Calculated properties

compound & space group & functional & result \\
\hline
TiIrPtNi & Pmmm, orthorhombic & PET-OMat-S (machine-learned potential) & volume of the unit cell (4 atoms) 55.57 Å³ \\
InSb2S4Cl & C2/m & BEEF-vdW & unit cell volume (Z = 4) 847.4 Å³; volume per atom 26.48 Å³ \\